Calculated properties

Calculations on CdHgSeTe (space group P3m1, #156) with SevenNet-l3i5 (machine-learned potential) yield a unit cell volume of 134.5 Å³ and a number of atoms in the cell of 4. Calculations on Sr2ScO3F (space group P4/nmm, #129) with SevenNet-0+D3(BJ) (machine-learned potential) yield a volume of the conventional unit cell of 212.4 Å³, a number of atoms in the cell of 14 and a volume per atom of 15.17 Å³. With r2SCAN, we obtain for MgLaNO (space group Pca21, #29) a cell volume V (Z = 4) of 250.5 Å³. With PBEsol, we obtain for Mo4AuGeC2 (space group P-6m2, #187) a cell volume of 106.8 Å³ and a number of formula units Z of 1.